Simulation summary

1. Ba₃Sr₄Gd₃Y₃PtTe₁₂ (space group R3, No. 146): DFT (r2SCAN) (remark: the magnetic order is undecided) site magnetic moment (max.) 7.09 Bohr magnetons, magnetic polarization J 0.09 T, energy of the lowest non-ferromagnetic order relative to the ferromagnetic state -15 meV per magnetic atom
2. Li2Ni3F8 (space group P4332): r2SCAN+U (remark: the magnetic order is undecided) site magnetic moment (max.) 1.74 Bohr magnetons, magnetic polarization J 0.48 T, energy of the lowest non-ferromagnetic order relative to the ferromagnetic state 0.0 meV per magnetic atom
3. U₄Re₇Si₆ (space group Im3̄m, No. 229): DFT (r2SCAN) site magnetic moment (max.) 0.75 Bohr magnetons, magnetic polarization J 0.10 T, absolute value of the spin polarization at EF 40 %, energy of the lowest non-ferromagnetic order relative to the ferromagnetic state 30 meV per magnetic atom
4. HfMnSi (space group Pnma, No. 62): DFT (r2SCAN) site magnetic moment (max.) 3.06 Bohr magnetons, magnetic polarization J 0.00 T, absolute value of the spin polarization at EF 0.00 %, energy of the lowest non-ferromagnetic order relative to the ferromagnetic state -65 meV per magnetic atom
5. MgTi4VC4N2 (space group P-3m1): DFT (r2SCAN) site magnetic moment (max.) 0.10 Bohr magnetons, magnetic polarization J 0.01 T, absolute value of the spin polarization at EF 9 %
6. Ba₂₄Nb₁₅TeO₆₄ (space group R3m, No. 160): DFT (r2SCAN) (remark: the magnetic order is undecided) site magnetic moment (max.) 0.21 Bohr magnetons, magnetic polarization J 0.01 T
7. BeNiAl₄O₈ (space group P6₃mc, No. 186): r2SCAN+U site magnetic moment (max.) 1.71 Bohr magnetons, magnetic polarization J 0.00 T, energy of the lowest non-ferromagnetic order relative to the ferromagnetic state -3 meV per magnetic atom
8. Y₃TiO₆ (space group Pm, No. 6): r2SCAN+U (remark: the magnetic order is undecided) site magnetic moment (max.) 0.68 Bohr magnetons, magnetic polarization J 0.03 T, energy of the lowest non-ferromagnetic order relative to the ferromagnetic state -17 meV per magnetic atom
9. BaVO₃ (space group P3̄m1, No. 164): DFT (r2SCAN) site magnetic moment (max.) 1.12 Bohr magnetons, magnetic polarization J 0.00 T, energy of the lowest non-ferromagnetic order relative to the ferromagnetic state -5 meV per magnetic atom
10. La₁₅MoO₁₆Se₄S₈ (space group Pmm2, No. 25): r2SCANh (remark: the magnetic order is undecided) site magnetic moment (max.) 1.55 Bohr magnetons, magnetic polarization J 0.04 T
11. Th₂Mn₂In (space group Cmmm, No. 65): DFT (r2SCAN) site magnetic moment (max.) 3.61 Bohr magnetons, magnetic polarization J 0.61 T, absolute value of the spin polarization at EF 19 %, energy of the lowest non-ferromagnetic order relative to the ferromagnetic state 24 meV per magnetic atom
12. NaCu₃Mg₂Ru₂O₁₂ (space group Pn3̄, No. 201): r2SCANh site magnetic moment (max.) 1.47 Bohr magnetons, magnetic polarization J 0.00 T, energy of the lowest non-ferromagnetic order relative to the ferromagnetic state -38 meV per magnetic atom
13. Cu4WSe5 (space group P-421m): r2SCAN+rVV10 (remark: the magnetic order is undecided) site magnetic moment (max.) 0.19 Bohr magnetons, magnetic polarization J 0.01 T, absolute value of the spin polarization at EF 33 %, energy of the lowest non-ferromagnetic order relative to the ferromagnetic state 0.0 meV per magnetic atom
14. Na2AgO2 (space group Immm): DFT (r2SCAN) site magnetic moment (max.) 0.37 Bohr magnetons, magnetic polarization J 0.00 T, energy of the lowest non-ferromagnetic order relative to the ferromagnetic state -15 meV per magnetic atom
15. Fe₁₄O₂₁·2H₂O (space group C2, No. 5): r2SCAN+U+rVV10 site magnetic moment (max.) 3.94 Bohr magnetons, magnetic polarization J 0.00 T, energy of the lowest non-ferromagnetic order relative to the ferromagnetic state -255 meV per magnetic atom
16. RuTa₂O₇ (space group Cm, No. 8): r2SCAN+rVV10 site magnetic moment (max.) 1.03 Bohr magnetons, magnetic polarization J 0.00 T, absolute value of the spin polarization at EF 0.00 %